{"formula": "BaIr2Cu", "sg": "R3m", "xc": "DFT-r2SCAN", "mass per unit volume [g/cc]": 10.69, "mean nearest-neighbor separation [Å]": 2.660, "lattice parameter a [Å]": 4.360, "lattice parameter c [Å]": 16.57, "average distance from the Cu site to its 6 nearest neighbors [Å]": 2.571}
{"formula": "triclinic Be2As2O7(010) surface", "sg": "P-1, triclinic", "xc": "DFT-PBEsol", "γ_surf [J/m²]": 0.6}
{"formula": "orthorhombic Ta3W", "sg": "Immm, orthorhombic", "case": "+1.8% shear strain between [100] and [010]", "xc": "DFT-r2SCAN", "calculated band gap E_g [eV]": 0.0}
{"formula": "cuprite (copper(I) oxide)", "case": "+2.25% uniaxial strain along [111], other dimensions held", "lab value": "unstrained Cu2O (Pn-3m): band gap = 2.16 eV", "xc": "N12", "calculated minimum vertical band gap [eV]": 0.540}
{"formula": "cubic Mg4HfGeO8", "sg": "F-43m, cubic", "xc": "DFT-PBEsol", "lowest ω_opt(Γ) (< 0 if imaginary) [1/cm]": 142.2, "⟨ε_∞⟩": 3.566, "Tr(κ_L)/3 at 300 K [W/(m·K)]": 11.19, "mean κ_lat of the monoisotopic crystal at T = 300 K [W/(m·K)]": 11.36, "long-wavelength index of refraction (isotropic average)": 1.889, "extraordinary minus ordinary refractive index": 0.000}
{"formula": "hexagonal SrIn2", "sg": "P6_3/mmc, hexagonal", "xc": "r²SCAN + spin-orbit coupling", "remark": "The undoped crystal's own electrons and holes change the coefficient by 10 μV/K or more up to 10²⁰ per cm³ at 300 K, up to 10²⁰ at 600 K and up to 10²⁰ at 900 K, and the second set's often at heavier doping and lower temperature too. Those values, of which some even have their sign reversed, hang on the overlap, and on giving electrons and holes the same relaxation time. r2SCAN can close a real gap. HSE06 gives these bands no gap", "Seebeck coefficient S_a of the undoped material at 300 K [μV/K]": -27, "Seebeck coefficient S_a of the undoped material at 600 K [μV/K]": -54, "Seebeck coefficient S_a of the undoped material at 900 K [μV/K]": -71, "intrinsic Seebeck coefficient along the c axis at 300 K [μV/K]": 8}
{"formula": "tetragonal NaCaSb", "sg": "P4/nmm, tetragonal", "xc": "diffusion Monte Carlo on cohesion (with LDA's fixed nodes)", "DMC cohesive energy [eV atom⁻¹]": 2.70}
{"formula": "rhombohedral ordered Hg0.25Zn0.75S0.5Te0.5", "sg": "R3m, rhombohedral", "xc": "DFT-r2SCAN", "remark": "without LO-TO splitting", "top zone-centre optical mode [1/cm]": 326}
{"formula": "tetragonal Sr2Ga3Al4Sn", "sg": "P-4m2, tetragonal", "xc": "DFT-r2SCAN", "L* (CIELAB colour)": 81, "CIELAB a* (+ red, − green)": 1, "CIELAB yellow-blue coordinate b*": -3, "C*": 3}
{"formula": "cubic Pd7Cu", "sg": "Fm-3m, cubic", "xc": "DFT-r2SCAN", "vibrational contribution to the free energy at 50 K [meV atom⁻¹]": 26, "vibrational contribution to the free energy at 100 K [meV atom⁻¹]": 22, "vibrational contribution to the free energy at 200 K [meV atom⁻¹]": 1, "vibrational contribution to the free energy at 298 K [meV atom⁻¹]": -31, "vibrational contribution to the free energy at 600 K [meV atom⁻¹]": -173, "vibrational contribution to the free energy at 1000 K [meV atom⁻¹]": -421}
{"formula": "monoclinic K2Li2PtO4", "sg": "C2/m, monoclinic", "case": "+1% uniaxial strain along [001]", "xc": "DFT-r2SCAN", "strain energy [meV atom⁻¹]": 0.365, "uniaxial stress σ (positive in tension) [GPa]": 0.955}
{"formula": "hexagonal LaAu2Sn", "sg": "P6_3/mmc, hexagonal", "xc": "DFT-r2SCAN", "formation enthalpy [eV atom⁻¹]": -0.8}
{"formula": "cubic ScFe4P12", "sg": "Im-3, cubic", "xc": "DFT-r2SCAN", "interband contribution to ε_2 at 0.5 eV": 16, "interband contribution to ε_2 at 0.75 eV": 5.6, "interband contribution to ε_2 at 1 eV": 4.0, "interband contribution to ε_2 at 1.25 eV": 10, "interband contribution to ε_2 at 1.5 eV": 16, "interband contribution to ε_2 at 2 eV": 13}
{"formula": "monoclinic KTl2GaI4", "sg": "P2/m, monoclinic", "xc": "r²SCAN+rVV10", "cell volume per atom [Å3/atom]": 40}
{"formula": "SrAu6Ga", "sg": "R-3m", "xc": "DFT-r2SCAN", "interband contribution to ε_2 at 3 eV": 7.8, "interband contribution to ε_2 at 5 eV": 4.6}
{"formula": "tetragonal W2CoPt", "sg": "I4/mmm, tetragonal", "xc": "DFT-PBEsol", "lowest ω_opt(Γ) (< 0 if imaginary) [1/cm]": 127.7}